La2AuGa3 [#69]; r2SCAN meta-GGA; formation energy -0.82 eV per atom
Na2UO4 [#12]; r²SCAN+rVV10; formation energy -2.76 eV per atom; vs observed: Na2UO4 (α, Pbam): formation enthalpy = -1897.7 kJ/mol (298.15 K, solution calorimetry)
La2MnO4 [#139]; AM05 (remark: doubtful: it includes the strain energy of another functional's geometry); formation energy -2.70 eV per atom
NiCu [R-3m]; r2SCAN meta-GGA; formation energy 0.03 eV per atom